First-principles data

LDA predicts that monoclinic As2 Ca6 I3 P1 (#12) has an orientationally averaged effective hole mass (harmonic average) of 0.569 mₑ.